crystal & symmetry & case & theory & remark & result \\
\hline
Ga2SiS & No. 122 & tin incorporated on the gallium sublattice (SnGa), in the growth limit that most favours this defect & r2SCAN with HSE06 band edges & - & E_form at the VBM (q = +1) 0.03 eV; E_form at the VBM (q = -1) 3.11 eV \\
LiTlHPO3 & C2 & C on O's site, site 4c at 0.14 0.19 0.27, in equilibrium with the phases into which the crystal would decompose & r2SCAN+rVV10 with HSE06 band edges & - & E_form at the VBM (q = +4) 2.32 eV; E_form at the VBM (q = +3) 2.19 eV; E_form at the VBM (q = +2) 2.88 eV; E_form at the VBM (q = +1) 4.30 eV; E_form at the VBM (q = 0) 6.29 eV; E_form at the VBM (q = -1) 8.56 eV \\
defect chalcopyrite CdAl2Te4 & I-4 & Te on Cd's site, in the growth that favours it most & r2SCAN+rVV10 with HSE06 band edges & further charges may be stable & E_form at the VBM (q = +2) 0.30 eV; E_form at the VBM (q = +1) 0.54 eV; E_form at the VBM (q = 0) 1.25 eV; E_form at the VBM (q = -1) 2.89 eV; E_form at the VBM (q = -2) 4.46 eV \\
Hg2MgS3 & No. 36 & hydrogen interstitial (H_i), in the growth limit that most favours this defect & r2SCAN+rVV10 with HSE06 band edges & - & E_form at the VBM (q = +1) -0.13 eV; E_form at the VBM (q = 0) 1.61 eV; E_form at the VBM (q = -1) 3.93 eV \\
YZnPO & R-3m & Ho on Y's site, in the growth that favours it most & r2SCAN with HSE06 band edges & - & E_form at the VBM (q = 0) 0.08 eV; E_form at the VBM (q = -1) 2.07 eV; E_form at the VBM (q = -2) 4.22 eV \\
MgCa2As2 & No. 36 & calcium self-interstitial (Ca_i), in the growth limit that most favours this defect & r2SCAN+rVV10 with HSE06 band edges & further charges may be stable & E_form at the VBM (q = +2) -1.19 eV; E_form at the VBM (q = +1) 0.52 eV \\
MgHgZn2S4 & I-42m & interstitial H, in the growth that favours it most & r2SCAN with HSE06 band edges & further charges may be stable & E_form at the VBM (q = +1) -0.07 eV; E_form at the VBM (q = -1) 4.41 eV \\
PtSnSe & Pca21 & Sb on Se's site, in the growth that favours it most & r2SCAN with HSE06 band edges & - & E_form at the VBM (q = 0) 1.10 eV; E_form at the VBM (q = -1) 1.11 eV \\
RuNbSb half-Heusler & - & missing niobium atom (VNb), in the growth limit that most favours this defect & r2SCAN with HSE06 band edges & - & E_form at the VBM (q = -3) 4.53 eV \\
MoSeS & No. 164 & nitrogen incorporated on the selenium sublattice (NSe), in the growth limit that most favours this defect & r2SCAN+rVV10 with HSE06 band edges & - & E_form at the VBM (q = 0) 1.39 eV; E_form at the VBM (q = -1) 1.56 eV \\
Bi2Ba4O & No. 107 & missing oxygen atom (VO), in the growth limit that most favours this defect & r2SCAN+rVV10 with HSE06 band edges & further charges may be stable & E_form at the VBM (q = +2) -0.94 eV; E_form at the VBM (q = +1) -0.91 eV \\
CuAu-type GaInP2 & - & phosphorus-on-indium antisite (PIn), in the growth limit that most favours this defect & r2SCAN with HSE06 band edges & - & E_form at the VBM (q = +2) -0.02 eV; E_form at the VBM (q = +1) 0.89 eV; E_form at the VBM (q = 0) 1.98 eV; E_form at the VBM (q = -1) 3.57 eV; E_form at the VBM (q = -2) 5.47 eV \\
Mg2K2AsP & No. 99 & cobalt incorporated on the magnesium sublattice (CoMg), in the growth limit that most favours this defect & r2SCAN+rVV10 with HSE06 band edges & - & E_form at the VBM (q = +3) 1.48 eV; E_form at the VBM (q = +2) 0.97 eV; E_form at the VBM (q = +1) 0.80 eV; E_form at the VBM (q = 0) 1.11 eV; E_form at the VBM (q = -1) 2.82 eV \\
Y2C3O9 & No. 199 & copper interstitial (Cu_i), in the growth limit that most favours this defect & r2SCAN with HSE06 band edges & further charges may be stable & E_form at the VBM (q = +2) -3.98 eV; E_form at the VBM (q = +1) -2.00 eV; E_form at the VBM (q = 0) 3.43 eV; E_form at the VBM (q = -1) 8.22 eV \\
MgSr2BaSi2O8 & No. 164 & hydrogen interstitial (H_i), in the growth limit that most favours this defect & r2SCAN with HSE06 band edges & - & E_form at the VBM (q = +1) -2.18 eV; E_form at the VBM (q = -1) 6.71 eV \\
ZnSe2O5 & No. 60 & missing oxygen atom (VO), 8d site (0.2, 0.21, 0.16), in equilibrium with the host's decomposition products & r2SCAN with HSE06 band edges & further charges may be stable & E_form at the VBM (q = +2) -1.87 eV; E_form at the VBM (q = +1) -0.44 eV; E_form at the VBM (q = 0) 1.29 eV \\